First-principles data

According to r2SCAN, NaAsF6 (C2, no. 5) has a conventional cell volume of 228.0 Å³ and a number of formula units Z of 2.
At the PBEsol level, Ga3PdSr2 (P-6m2, no. 187) shows a conventional cell volume (6 atoms) of 146.1 Å³.
According to MACE-MPA-0 (machine-learned potential), Ni2FeSe4 (Fd-3m, no. 227) has a conventional cell volume (Z = 8) of 1010 Å³.
At the PBE level, Hg3AsBi (Cmme, no. 67) shows a conventional cell volume (Z = 4) of 578.5 Å³ and a volume per atom of 28.92 Å³.
According to r2SCAN, Cs2WO4 (Pnma) has a conventional cell volume (Z = 4) of 657.7 Å³.
According to MS1, CaBaLi2As2 (P-3m1, no. 164) has a conventional cell volume of 142.9 Å³, a number of atoms in the cell of 6 and a volume per atom of 23.82 Å³.
At the r2SCAN level, Co6MoTa (P-6m2, no. 187) shows a conventional cell volume (8 atoms) of 91.36 Å³.
At the r2SCAN level, Sn3In3Mg2 (Pmmm, no. 47) shows a conventional cell volume (8 atoms) of 199.9 Å³ and a volume per atom of 24.99 Å³.
According to PBE, Sn2ZnCaLi4 (R-3m, no. 166) has a conventional cell volume (hexagonal axes) of 476.6 Å³, a number of atoms in the cell of 24 and a volume per atom of 19.86 Å³.
At the LDA level, L21 InCu2Sc shows a conventional cell volume (16 atoms) of 242.2 Å³ and a volume per atom of 15.14 Å³.
According to PBE, TiC (P63/mmc, no. 194) has a conventional cell volume of 48.66 Å³, a number of formula units Z of 2 and a volume per atom of 12.17 Å³.
According to PET-OMat-S (machine-learned potential), NiBaF4 (Cmc21, no. 36) has a conventional cell volume of 367.9 Å³ and a number of atoms in the cell of 24.
At the r²SCAN+U+rVV10 level, CoFr3Cl5 (I4/mcm, no. 140) shows a conventional cell volume (36 atoms) of 1255 Å³.
According to r2SCAN, AlLiCs2F6 (P4/mmm, no. 123) has a conventional cell volume of 160.0 Å³ and a number of atoms in the cell of 10.
At the r2SCAN level, natrite (Na2CO3) shows a conventional cell volume of 269.5 Å³ and a number of formula units Z of 4.
At the PET-MAD-S 1.6 (machine-learned potential) level, MgTaN2 (R-3m) shows a conventional cell volume (hexagonal axes, 12 atoms) of 125.3 Å³.
According to vdW-DF3-opt1, anti-La2O3-type Mg3N2 has a conventional cell volume (5 atoms) of 57.35 Å³.
According to HSEsol, Ag2KPTe4 (I-42m, no. 121) has a conventional cell volume (Z = 2) of 501.7 Å³ and a volume per atom of 31.35 Å³.
According to PET-OMat-S (machine-learned potential), CrTiSb2 (P-3m1, no. 164) has a conventional cell volume of 85.13 Å³ and a number of formula units Z of 1.
According to SevenNet-0 (machine-learned potential), ZrBaO2 (R3m, no. 160) has a conventional cell volume (hexagonal axes) of 252.3 Å³, a number of formula units Z of 3 and a volume per atom of 21.03 Å³.
At the PET-MAD-S 1.6 (machine-learned potential) level, AlB2N3 (I-4m2, no. 119) shows a conventional cell volume (Z = 2) of 87.21 Å³.
At the HSE06 level, Ni4PdCr (F-43m, no. 216) (remark: not the ground state) shows a conventional cell volume (24 atoms) of 301.5 Å³.
At the HSE06 level, InAlP2 (P-4m2) shows a conventional cell volume of 183.6 Å³ and a number of atoms in the cell of 8.
At the PET-MAD-S 1.6 (machine-learned potential) level, Al3P2N (Imm2, no. 44) shows a conventional cell volume (Z = 2) of 198.4 Å³ and a volume per atom of 16.53 Å³.
At the r2SCAN level, IrLa2Te (R-3m, no. 166) shows a conventional cell volume (hexagonal axes) of 364.3 Å³, a number of formula units Z of 3 and a volume per atom of 30.36 Å³.
According to r²SCANh, NiBaTeO6 (P312, no. 149) has a conventional cell volume of 127.7 Å³ and a number of formula units Z of 1.
According to PBEsol, TiZr2N2 (C2/m, no. 12) has a conventional cell volume of 264.6 Å³, a number of atoms in the cell of 20 and a volume per atom of 13.23 Å³.
According to PET-OMat-S (machine-learned potential), CuO (P42/mmc, no. 131) has a conventional cell volume (4 atoms) of 44.31 Å³.
At the PET-OMAD-S (machine-learned potential) level, Sn2MgS3 (Immm, no. 71) shows a conventional cell volume (Z = 2) of 261.3 Å³.
According to r2SCAN, MnZnCuCaSe4 (P3m1, no. 156) has a conventional cell volume of 549.6 Å³ and a number of formula units Z of 3.
At the r2SCAN level, Sn2Ag4Se5 (R-3m, no. 166) shows a conventional cell volume (hexagonal axes, 33 atoms) of 834.0 Å³ and a volume per atom of 25.27 Å³.
According to HSE06, Al3NiCoRu (P4mm, no. 99) has a conventional cell volume (6 atoms) of 72.59 Å³.